Computed values

formula & space group & method & result \\
\hline
Cl6 F2 Pb1 & #2 & r2SCAN+rVV10 shifted to the HSE06 gap & long-wavelength limit of the optical refractive index n∞ 1.89; ion-clamped dielectric constant 3.59; real part of the complex refractive index at 589 nm 2.03; double refraction at long wavelengths 0.419; double refraction for 589 nm light 0.526; direct absorption onset at α = 1 μm⁻¹ 2.36 eV \\
FrZnF3 & Pm-3m & r2SCAN shifted to the HSE06 gap & long-wavelength limit of the optical refractive index n∞ 1.66; ion-clamped dielectric constant 2.74; real part of the complex refractive index at 589 nm 1.67; Abbe number Vd 69; direct absorption onset at α = 1 μm⁻¹ 5.72 eV; calculated optical absorption onset relative to Eg 0.22 eV \\